Simulation summary

At the DFT (r2SCAN) level, Ag₂GeS₃ in Cc shows an electron effective mass m* of 0.18 m₀.
According to DFT (r2SCAN), ZrS3 in P21/m has an electron effective mass m* of 0.75 m₀.
At the r2SCAN+rVV10 level, Ba4AsH5 in C2/m shows an electron effective mass m* of 1.00 m₀.
According to rev-vdW-DF2, PoTe3Cl4 in Cm has an electron effective mass m* of 0.23 m₀.
At the r2SCAN+U level, Li₄CrTaO₆ in C2 shows an electron effective mass m* of 2.30 m₀.
According to DFT (LDA), PbTa₂O₆ in P4/mmm (remark: doubtful) has an electron effective mass m* of 0.43 m₀.
At the DFT (r2SCAN) level, Cd3HgZn3S7 in R3m shows an electron effective mass m* of 0.16 m₀.
At the DFT (r2SCAN) level, Ba₃H₅I in Cmcm shows an electron effective mass m* of 0.57 m₀.
At the r2SCAN+rVV10 level, Ba2MgS2Br2 in I4/mmm shows an electron effective mass m* of 0.78 m₀.
At the rVV10 level, Lu2H2ClI3 in P3m1 (remark: doubtful) shows an electron effective mass m* of 0.81 m₀.
At the hybrid DFT (HSE06) level, AlN in F-43m (+4.5% shear strain between [110] and [001]) (remark: doubtful) shows an electron effective mass m* of 0.36 m₀.
At the LAK level, KBa₂BiO₅ in Immm (under biaxial strain of -1% in the (010) plane) shows an electron effective mass m* of 0.74 m₀.
At the DFT (r2SCAN) level, Pb4ZnS4Te in Imm2 shows an electron effective mass m* of 0.82 m₀.
According to DFT (r2SCAN), Rb2XeF8 in Imm2 has an electron effective mass m* of 5.30 m₀.
According to rev-vdW-DF2, h-BN in P6₃/mmc has an electron effective mass m* of 0.52 m₀.
According to DFT-PBEsol, Li₂CdSiTe₄ in P1 has an electron effective mass m* of 0.97 m₀.